Simulation summary

r²SCAN+rVV10 gives Rb3PbNp3Se8 in R-3m a nearest-neighbour Np–Se distance of 2.86 angstrom, a nearest-neighbour Pb–Se distance of 3.04 angstrom and a nearest-neighbour Rb–Se distance of 3.42 angstrom.